DFT results

| Formula | Symmetry | Case | Functional | Remark | Result |
|---|---|---|---|---|---|
| HfNbS4 | P-3m1 | +2.4% uniaxial strain along [1-100] | rVV10 | - | density of states within about 0.4 eV of the Fermi level 0.390 states/eV per atom; energy relative to the unstrained cell 4.887 meV/atom; uniaxial stress, positive in tension 3.050 GPa |
| L10 GaMn | P4/mmm, no. 123 | uniaxial strain ∥ [110]: +3%, transverse dimensions constant | GGA-PBEsol | not the ground state | density of states within about 0.4 eV of the Fermi level 1.294 states/eV per atom; largest spin moment on one atom 2.431 μB; uniaxial stress, positive in tension 1.353 GPa |